TeSe$_2$ in C2, neutral Se vacancy, selenium-rich environment | r²SCAN+rVV10 | formation energy 1.31 eV
Ti8CO4 in P-4m2, neutral Ti vacancy (next to 3 O), 26-atom cell, from the pure elements | MS-PBEl (remark: doubtful: it includes the strain energy of another functional's geometry) | formation energy 1.48 eV